DFT results

According to r2SCAN, FePd$_2$ (P$\bar{3}$m1, no. 164) has an interband ε$_2$ at 0.5 eV of 65, an interband ε$_2$ at 0.75 eV of 32, an interband ε$_2$ at 1 eV of 24, an interband ε$_2$ at 1.25 eV of 24, an interband ε$_2$ at 1.5 eV of 22 and an interband ε$_2$ at 2 eV of 20. According to HSE06, TiNiAs (P63/mmc) (on the lattice of HfNiAs) (remark: without LO-TO splitting) has a highest-frequency Γ mode without LO–TO splitting of 332 cm-1. According to PBEsol, ZnGePAs (R3m) (at 2 GPa) has a lowest q = 0 optical phonon frequency ν$_{opt}$ (minus sign if imaginary) of 61.96 cm-1. At the r2SCAN+rVV10 level, tetragonal ordered HgTe0.25Se0.25S0.5 (I-42m, #121) shows a density of states at the Fermi level with spin-orbit coupling of 0.00 per eV per atom. At the r2SCAN+rVV10 and r2SCAN level, double perovskite Cs$_2$NaHoCl$_6$ shows a frequency of the strongest IR mode of 262 cm-1, an intensity of the strongest IR band of 776 km/mol, a total infrared absorption intensity of 1301 km/mol and a highest LO frequency of the IR-active modes of 296 cm-1. At the r2SCAN level, Rh$_2$PtGe$_4$ (C2/m, no. 12) shows a bulk modulus B of 143 GPa. At the r2SCAN+rVV10 level, Sr$_2$La$_4$Sb$_3$N$_2$ (I4/mmm, no. 139) shows a shear modulus of 32.1 GPa, a Young's modulus (Y) of 81.7 GPa, a lateral contraction ratio ν of 0.27, a density of 5.75 g/cm³, a bulk modulus B of 59.2 GPa and a universal anisotropy index A^U of 0.27. According to HSE06, the P-Ge pair (P$_{Si}$–Ge$_{Si}$) in 4H-silicon carbide has a net magnetic moment of the defect with charge +1 of 0 μB. At the r2SCAN level, ErAgPb (P$\bar{6}$2m, no. 189) shows a bulk modulus B of 76 GPa. At the r2SCAN level, Y$_4$Ni$_3$In$_{16}$ (P4/mmm, no. 123) shows a N(E$_F$) of 0.36 per eV per atom. According to r2SCAN, NbRh4Ga5 (P4/mmm) has a Nb 4d projected DOS at the Fermi level (states/eV per Nb atom) of 0.66, a Rh 4d projected DOS at the Fermi level (states/eV per Rh atom) of 0.35, a Ga 4s projected DOS at the Fermi level (states/eV per Ga atom) of 0.034 and a Ga 4p projected DOS at the Fermi level (states/eV per Ga atom) of 0.13. According to r2SCAN+rVV10 with HSE06 band edges, a film of Cd(10$\bar{1}$0) on LiZnN(110) (remark: this method failed a lab check: a barrier's change between two metals on one substrate) has a Schottky barrier height for electrons of 0.587 eV and a Schottky barrier height for holes of 1.31 eV. At the r2SCAN+rVV10 level, Ca$_3$LaAsSe$_3$ (I$\bar{4}$3m, no. 217) shows a net magnetization of 0.00 μB per atom. At the r2SCAN+U level, La$_2$CuRhO$_6$ (P$\bar{1}$, no. 2) shows a heat of formation of -2.38 eV per atom. According to r2SCAN, GaAlP$_2$ (I$\bar{4}$2d, no. 122) has a bulk modulus B of 89 GPa. According to r2SCAN+D3(BJ), InGaS$_2$ (R3m, no. 160) (using the InGaSe$_2$ cell parameters) has a lowest q = 0 optical phonon frequency ν$_{opt}$ (minus sign if imaginary) of 12.92 cm-1.